First-principles data

Ba2NiPdO5 in P2/m, no. 10 by r2SCAN+U -> unit-cell volume 272.2 Å³, number of atoms in the cell 18, volume per atom 15.12 Å³